Calculated properties

* Ce2SmY3N6 [C2/m]: r²SCAN E_above_hull 11 meV/atom, DOS at E$_F$ 0.34 per eV per atom, unrenormalized Sommerfeld coefficient γ$_0$ 9.7 mJ/(mol K²), calculated density 7.00 g/cm³, net magnetic moment excluding Sm 4f moments 0.00 μB per formula unit
* erbium cobalt germanide (ErCoGe) [Pnma]: PBEsol+DMFT at 600 K with a fixed double counting (remark: 4f levels left out) magnetic-ion contribution to the states at the poorer edge of the DMFT gap (0 if there is no gap or a wide band sets it) 0.00 %, electronic heat capacity coefficient by DMFT 6.3 mJ/(mol K²)
* zirconium nickel silicide (ZrNiSi) [P4/nmm], (001) surface plane, slab thickness = 6.3 Å: PBEsol+DMFT Sommerfeld coefficient γ 2.781 mJ/(mol K²)
* barium platinum indium silicide (Ba$_2$Pt$_6$InSi) [C2/m]: r²SCAN E_above_hull 61 meV/atom, energy of cohesion 5.31 eV atom⁻¹, DOS at E$_F$ 0.34 per eV per atom, unrenormalized Sommerfeld coefficient γ$_0$ 8.0 mJ/(mol K²), calculated density 11.71 g/cm³, SOC-corrected formation energy -0.747 eV atom⁻¹
* strontium bismuth manganese selenide (Sr$_2$BiMnSe$_5$) [Cmc2$_1$]: r2SCAN+rVV10 E_above_hull 55 meV/atom, energy of cohesion 3.95 eV atom⁻¹, DOS at E$_F$ 0.33 per eV per atom, unrenormalized Sommerfeld coefficient γ$_0$ 7.11 mJ/(mol K²), calculated density 5.67 g/cm³, SOC-corrected formation energy -1.317 eV atom⁻¹
* Te-S-Ge glass (39 at.% S and 7 at.% Ge, balance Te): r2SCAN+rVV10 (remark: a learned potential made the glass) vibrational entropy at room temperature 5.12 k_B per atom, vibrational zero-point energy 27.5 meV/atom
* copper scandium oxide (CuScO) [P3]: PET-MAD, harmonic, on a structure that the potential relaxed and DFT didn't upper-to-lower edge frequency ratio of the lowest phonon band gap (machine-learning potential, 1 if no gap) 1, zero-point energy from a machine-learned potential 50.2 meV/atom, vibrational contribution to the entropy at T = 298 K (ML potential) 77.1 J/(mol K)
* barium hafnium oxide (Ba$_2$Hf$_3$O$_8$) [C2/m]: r²SCAN 50 K vibrational entropy 31 J/(mol K), 100 K vibrational entropy 94 J/(mol K), 200 K vibrational entropy 211 J/(mol K), 298 K vibrational entropy 306 J/(mol K), 600 K vibrational entropy 507 J/(mol K), 1000 K vibrational entropy 666 J/(mol K)
* nickel indium silicide (Ni$_5$InSi) [P4/mmm]: r²SCAN E_above_hull 109 meV/atom, energy of cohesion 4.54 eV atom⁻¹, DOS at E$_F$ 0.70 per eV per atom, unrenormalized Sommerfeld coefficient γ$_0$ 11.55 mJ/(mol K²), calculated density 8.35 g/cm³
* TaNi [P4/nmm], +1.5% biaxial strain in the (001) plane: PBEsol+DMFT Sommerfeld coefficient γ 2.878 mJ/(mol K²)
* zirconium nickel oxide (Zr$_3$NiO) [Cmcm], ε$_{biax}$ = -0.75% in the (010) plane: PBEsol+DMFT Sommerfeld coefficient γ 8.335 mJ/(mol K²)
* TaCo$_3$ intermetallic [R$\bar{3}$m]: r²SCAN 50 K vibrational entropy 8.4 J/(mol K), 100 K vibrational entropy 33.6 J/(mol K), 200 K vibrational entropy 83.2 J/(mol K), 298 K vibrational entropy 118.8 J/(mol K), 600 K vibrational entropy 185.6 J/(mol K), 1000 K vibrational entropy 236.0 J/(mol K)
* Ti$_3$Co$_2$Ga intermetallic [P4/mmm]: r²SCAN E_above_hull 39 meV/atom, energy of cohesion 4.81 eV atom⁻¹, DOS at E$_F$ 0.57 per eV per atom, unrenormalized Sommerfeld coefficient γ$_0$ 8.10 mJ/(mol K²), calculated density 6.49 g/cm³
* VMnFeAl intermetallic [F$\bar{4}$3m]: PBEsol+DMFT Sommerfeld coefficient γ 16.736 mJ/(mol K²)
* SrAg2Au3 [Cmcm]: r²SCAN E_above_hull 70 meV/atom, energy of cohesion 3.33 eV atom⁻¹, DOS at E$_F$ 0.33 per eV per atom, unrenormalized Sommerfeld coefficient γ$_0$ 4.68 mJ/(mol K²), calculated density 10.92 g/cm³, SOC-corrected formation energy -0.354 eV atom⁻¹
* Sr$_5$Sn$_2$Bi$_6$ intermetallic [Pbam]: r2SCAN+rVV10 E_above_hull 0.0 meV/atom, energy of cohesion 3.26 eV atom⁻¹, DOS at E$_F$ 0.04 per eV per atom, unrenormalized Sommerfeld coefficient γ$_0$ 1.2 mJ/(mol K²), calculated density 6.83 g/cm³, SOC-corrected formation energy -0.801 eV atom⁻¹
* L10 CoPt: PBEsol+DMFT Sommerfeld coefficient γ 45.16 mJ/(mol K²)
* barium lanthanum selenide (Ba$_2$La$_3$Se$_6$) [C2/m]: r2SCAN+rVV10 E_above_hull 62 meV/atom, energy of cohesion 5.33 eV atom⁻¹, DOS at E$_F$ 0.32 per eV per atom, unrenormalized Sommerfeld coefficient γ$_0$ 8.4 mJ/(mol K²), calculated density 5.17 g/cm³
* Sm2Au9Al14 [I4/mmm], temperature: melting, phases: both: ab initio molecular dynamics (r2SCAN, at a learned potential's melting point) enthalpy of fusion from ab initio molecular dynamics 710 kJ/mol, volume change on melting 3.6 %, DFT-MD liquid density ρ$_L$ at the computed T$_m$ 7.96 g/cm³, AIMD density of states at the Fermi level of the liquid at the calculated melting point 0.39 per eV and atom, volume of the solid at the calculated melting point from ab initio molecular dynamics 19.75 Å^3/atom
* ZrPt$_2$Zn$_2$ intermetallic [I4/mmm]: r²SCAN E_above_hull 80 meV/atom, energy of cohesion 4.74 eV atom⁻¹, DOS at E$_F$ 0.41 per eV per atom, unrenormalized Sommerfeld coefficient γ$_0$ 4.80 mJ/(mol K²), calculated density 12.12 g/cm³, SOC-corrected formation energy -0.724 eV atom⁻¹
* iron vanadium selenide (Fe$_2$VSe$_4$) [C2/m]: r2SCAN+rVV10 E_above_hull 60 meV/atom, energy of cohesion 4.21 eV atom⁻¹, DOS at E$_F$ 0.39 per eV per atom, unrenormalized Sommerfeld coefficient γ$_0$ 6.37 mJ/(mol K²), calculated density 5.93 g/cm³
* Co$_3$Ga$_2$Al$_2$ intermetallic [R$\bar{3}$m], (0001) surface plane, slab thickness = 12.8 Å: PBEsol+DMFT Sommerfeld coefficient γ 19.495 mJ/(mol K²)
* MgTaCo6 [P4/mmm]: PBEsol+DMFT Sommerfeld coefficient γ 75.328 mJ/(mol K²)
* Y$_2$Cu$_4$Ge$_3$Si [P$\bar{4}$m2]: r²SCAN E_above_hull 61 meV/atom, energy of cohesion 4.52 eV atom⁻¹, DOS at E$_F$ 0.33 per eV per atom, unrenormalized Sommerfeld coefficient γ$_0$ 7.8 mJ/(mol K²), calculated density 6.84 g/cm³